* FeCo10Ni (Pmm2): HSE06 (remark: doubtful: the cell isn't fully relaxed; another spin order may be lower) net moment per formula unit 23.62 μB
* MnAs₂O₆ (P3̄1m, No. 162): r2SCAN+rVV10 (remark: other calculations of this phase find no net moment) net moment per formula unit 5.00 μB
* OsFeSi₄ (Cmce, No. 64): r2SCAN net moment per formula unit 0.00 μB
* In3Sn4O12 (R3): r2SCAN net moment per formula unit 0.00 μB
* LiAgF3 (Pca21): r2SCAN net moment per formula unit 0.00 μB
* PtNd₂Ge₂ (I4₁/amd, No. 141): r2SCAN (remark: 4f moments left out) net moment per formula unit 0.00 μB
* Ti4SnS8 (R-3m): r2SCAN net moment per formula unit 1.18 μB
* YTiPdCu (F-43m): MS1 (remark: another spin order may be lower) net moment per formula unit 0.71 μB
* Au₂La (P6̄2m, No. 189): r2SCAN net moment per formula unit 0.00 μB
* K2Na4(O2)3 (Pbca): r2SCAN+rVV10 net moment per formula unit 0.00 μB
* MnCrP₂ (P3̄m1, No. 164): AM05 (remark: another spin order may be lower) net moment per formula unit 1.30 μB
* Cr₂F₅ (Cmmm, No. 65): r2SCAN+U net moment per formula unit 0.00 μB
* WAl₂CN₂ (R3m, No. 160): r2SCAN net moment per formula unit 0.00 μB
* V₂AlSe₄ (Fd3̄m, No. 227): r2SCAN net moment per formula unit 0.00 μB
* CoK₂Si₃O₉ (P6₃/m, No. 176): r2SCAN+U net moment per formula unit 0.00 μB
* Nb₂SbO₆F (Imma, No. 74): r2SCAN net moment per formula unit 0.00 μB
* Ga₂Ni₄GdLa (P6̄m2, No. 187): TM (remark: another spin order may be lower) net moment per formula unit 7.14 μB
* ZnCoPtTa (F4̄3m, No. 216): rMS-RPBEl (remark: not the ground state) net moment per formula unit 1.97 μB
* CoPdSr₂Si₂ (P4̄m2, No. 115): PBEsol+SOC net moment per formula unit 0.45 μB
* BiPoBr (P-3m1): r2SCAN+rVV10 net moment per formula unit 0.00 μB
* wolframite-type MoNiO₄: r2SCAN+U net moment per formula unit 0.00 μB
* BaSF (C2/m): r2SCAN net moment per formula unit 0.00 μB
* MnZnTe₂ (Cm, No. 8): PBE net moment per formula unit 0.00 μB
* InBF₄ (I4̄2m, No. 121): r2SCAN net moment per formula unit 0.00 μB